Simulation summary

Crystal  Symmetry  System  Theory  V/N [Å³/atom]
orthorhombic SnAg2BeTe4  No. 40  -  r2SCAN  30.6
AgPbTeF  P4/nmm  at 3 GPa  rev-vdW-DF2  22.1